formula	space group	case	theory	result
InMg3Sc	R3m, no. 160	-	r²SCAN	nearest neighbours (Mg–Mg) 2.96 Å; nearest neighbours (Sc–In) 3.00 Å; nearest neighbours (Mg–In) 3.05 Å
W2CuYO8	P-1, no. 2	holes in the valence band	HSE06+SOC	highest power factor over relaxation time (300 K) 7.3 ×10¹⁰ W/(m K² s); highest power factor over relaxation time (600 K) 13 ×10¹⁰ W/(m K² s); highest power factor over relaxation time (900 K) 13 ×10¹⁰ W/(m K² s)
U2O2Cl4F	Cmmm	-	HSE	calculated least direct gap 1.32 eV
3R-molybdenum sulfide selenide	R3m, no. 160	-	r2SCAN+rVV10	shear modulus 36.6 GPa; Young's modulus 89.6 GPa; Poisson ratio 0.23; density 5.95 g/cm³; hydrostatic bulk modulus 39.2 GPa; universal anisotropy index 4.8
Sn3S5Se	P31m, no. 157	two-dimensional crystal, 2 monolayers	HSE06+D3	cleavage energy 0.22 J/m2
SnRuFeTi	F-43m, no. 216	-	r2SCAN shifted to the HSE06 gap	direct absorption at 589 nm 57 per μm; efficiency of an ideal solar cell 0.5 μm thick by direct absorption 0.1 %
SnZn2Ru4Ge	P4/mmm, no. 123	-	r²SCAN	lattice constant a 4.292 Å; lattice constant c 6.134 Å
FeRb2Cl2F2	C2/m, no. 12	-	r2SCAN+U	Curie Weiss temperature 14 K
Ga3Se2S	P3m1, no. 156	-1.5% biaxial strain parallel to (0001)	HSE06+D3	calculated smallest direct gap 2.377 eV; hole mass (harmonic mean over directions) 0.444 m_e; energy relative to the unstrained cell 4.635 meV/atom; mean in-plane stress, positive in tension -2.012 GPa
Ga2SeS	Pm, no. 6	two-dimensional crystal, 2 monolayers	r2SCAN+D3(BJ)	mean distance to the nearest neighbour 2.362 Å; height between the outermost atoms 12.75 Å; mean spacing of the layers 7.931 Å
CuBiP2Se6	P-31c, no. 163	-	r2SCAN+rVV10	quadrupole coupling size (Cu) 4.39 MHz; highest NQR line (Cu) 2.19 MHz; field gradient Vzz (P) -0.63 ×10²¹ V/m²; field gradient's asymmetry (P) 0.00; field gradient Vzz (Se) 41.9 ×10²¹ V/m²; field gradient's asymmetry (Se) 0.41
ZnCu2MgLa	I-4m2, no. 119	-	r²SCAN	resistivity times mean free path along worst axis 10.4 ×10⁻¹⁶ Ω m²